Within r2SCAN, Ti3AuO [Pm-3m] is found to have a d ln M/d ln V of 2.44 and a hydrostatic bulk modulus of 175 GPa.
Within r2SCAN+rVV10, Y6CoTe2 [Amm2] is found to have a d ln M/d ln V of 1.53 and a hydrostatic bulk modulus of 59.5 GPa.
Within r2SCAN, Ti12CuZn3 [P4/mmm] is found to have a d ln M/d ln V of 4.47 and a hydrostatic bulk modulus of 109 GPa.
Within r2SCAN, V5Ge3B [P63/mcm] is found to have a d ln M/d ln V of 15.2 and a hydrostatic bulk modulus of 134 GPa.
Within r2SCAN, Zr3NiRu2 [P4/mmm] is found to have a d ln M/d ln V of 2.19 and a hydrostatic bulk modulus of 172 GPa.
Within r2SCAN+U, Ce2Zr2O7 [Fd-3m] is found to have a d ln M/d ln V of 0.07 and a hydrostatic bulk modulus of 170 GPa.
La4RhCu3 [Pmm2] was studied in r2SCAN, where its d ln M/d ln V equals 0.60 and its hydrostatic bulk modulus equals 56.5 GPa.
Within r2SCAN, SrMnAgP [P4/nmm] is found to have a d ln M/d ln V of 0.47 and a hydrostatic bulk modulus of 49.0 GPa.
Pd5Pt2Ag2 [P-1] was studied in r2SCAN, where its d ln M/d ln V equals 2.93 and its hydrostatic bulk modulus equals 179 GPa.
Fe2Co [Cmcm] was studied in r2SCAN, where its d ln M/d ln V equals 0.40 and its hydrostatic bulk modulus equals 196 GPa.
Within r2SCAN, LaCoPO (lanthanum cobalt oxyphosphide) [P4/nmm] is found to have a d ln M/d ln V of 0.66 and a hydrostatic bulk modulus of 107 GPa.
FeMoO4 (iron(II) molybdate) [P2/c] was studied in r2SCAN+U, where its d ln M/d ln V equals 0.06 and its hydrostatic bulk modulus equals 147 GPa.